| crystal | space group | theory | remark | result |
|---|---|---|---|---|
| In3Ho5 | P6_3/mcm | DFT-r2SCAN | - | volume of the conventional unit cell (16 atoms) 455.2 Å³ |
| YbEuCa3O5 | P4/nmm | DFT-r2SCAN | - | unit cell volume (Z = 2) 284.6 Å³ |
| Au2Ag4PdMg | Fmmm | EAM (force field) | - | conventional cell volume 546.2 Å³; number of atoms in the cell 32 |
| CuNbO3 | R-3 | SevenNet-0 (machine-learned potential) | - | cell volume (hexagonal axes) 377.0 Å³; number of atoms in the cell 30 |
| AlV2 | Cmcm | r2SCAN+D3(BJ)-ATM | - | conventional cell volume (12 atoms) 164.2 Å³ |
| Zn3Ni8Si13 | R-3 | DFT-r2SCAN | - | volume of the conventional unit cell (hexagonal axes, 144 atoms) 1891 Å³; volume per atom 13.13 Å³ |
| ordered Ga0.2Al0.8As0.4Sb0.6 | I-4m2 | DFT-PBEsol | - | unit-cell volume (20 atoms) 532.8 Å³ |
| lanthanum metal | I4/mmm | PBEsol+D3 | - | conventional cell volume (2 atoms) 63.61 Å³; volume per atom 31.80 Å³ |
| PdV3 | Cmmm | SevenNet-l3i5 (machine-learned potential) | - | volume of the unit cell (8 atoms) 111.4 Å³ |
| AlGa2NAs2 | Imm2 | PET-OMat-S (machine-learned potential) | - | unit cell volume (Z = 2) 224.2 Å³; volume per atom 18.69 Å³ |
| PtRu2W | Amm2 | BEEF-vdW | - | unit-cell volume (Z = 4) 239.0 Å³ |
| Ga2Cr4O9 | P-3c1 | r2SCAN+U | - | volume of the conventional unit cell 291.3 Å³; number of formula units Z 2 |
| ordered TiS1.5Se0.5 | P3m1 | DFT (LDA) | - | cell volume V (6 atoms) 110.8 Å³; volume per atom 18.46 Å³ |
| ferric niobate | P2_1/c | r2SCAN+U | - | cell volume V (12 atoms) 134.2 Å³ |
| SrPdCl6 | R-3m | DFT-HSE06 | doubtful: it relaxed to a cell whose proportions differ from the given one's by over 8% | cell volume V (hexagonal axes, Z = 3) 765.3 Å³; volume per atom 31.89 Å³ |
| AlB5P6 | Cm | SevenNet-l3i5 (machine-learned potential) | - | unit-cell volume (24 atoms) 304.1 Å³ |